Simulation summary

Within r2SCAN with spin-orbit coupling, tetragonal SnIn2S [I-42d, No. 122] is found to have a signed inversion gap at the r2SCAN level (positive if normal, negative if inverted) of 0.04 eV.